First-principles data

AuCu3-type TmIn3(111) on top of rhombohedral Th3N4(0001) / r2SCAN+rVV10 with HSE06 band edges (remark: this method failed a lab check: a barrier's change between two metals on one substrate; 4f levels left out) / n-type Schottky barrier 0.77 eV / p-type Schottky barrier 1.47 eV
cubic RuAl(110) on top of spinel Mg2GeO4(110) / r2SCAN+rVV10 with HSE06 band edges (remark: this method failed a lab check: a barrier's change between two metals on one substrate) / n-type Schottky barrier 1.48 eV / p-type Schottky barrier 3.77 eV
Nb6C5/c-BN(001) interface / r2SCAN with HSE06 band edges (remark: this method failed its lab check) / n-type Schottky barrier 3.07 eV / p-type Schottky barrier 2.71 eV
ErAu on ZnO(10-10) / r2SCAN with HSE06 band edges (remark: this method failed its lab check; 4f levels left out) / n-type Schottky barrier -0.38 eV / p-type Schottky barrier 2.87 eV
Cmcm ScGe(010) on Pm-3m SrZrO3(110) / r2SCAN+rVV10 with HSE06 band edges (remark: this method failed a lab check: a barrier's change between two metals on one substrate) / n-type Schottky barrier 0.73 eV / p-type Schottky barrier 4.12 eV
Ta5Si3/Si(111) interface / r2SCAN with HSE06 band edges / n-type Schottky barrier 0.41 eV / p-type Schottky barrier 0.71 eV
TiAl(101) on KCl(110) (rock salt structure) / r2SCAN+rVV10 with HSE06 band edges / n-type Schottky barrier 1.38 eV
Cu3Au(111)/rutile-structured ZnF2(100) / r2SCAN+rVV10 with HSE06 band edges / n-type Schottky barrier 1.67 eV
rhombohedral Bi(0001) on top of tetragonal AlGaAs2(100) [zincblende (110)] / r2SCAN+rVV10 with HSE06 band edges (remark: this method failed a lab check: a barrier's change between two metals on one substrate) / n-type Schottky barrier 1.06 eV / p-type Schottky barrier 0.694 eV
Ti(11-20)–single-layer GeS interface / r2SCAN+rVV10 with HSE06 band edges (remark: the sheet didn't stay whole; this method failed a lab check: a barrier's change between two contacts, against spectra) / n-type Schottky barrier 1.55 eV / p-type Schottky barrier 0.846 eV
Ta2Si/Si(111) interface, with segregated N / r2SCAN with HSE06 band edges (remark: this method failed its lab check) / n-type Schottky barrier 0.48 eV / p-type Schottky barrier 0.64 eV
monolayer ZrNCl on VSe2 / r2SCAN+rVV10 with HSE06 band edges (remark: this method failed a lab check: a barrier's change between two contacts, against spectra) / n-type Schottky barrier 0.624 eV / p-type Schottky barrier 2.26 eV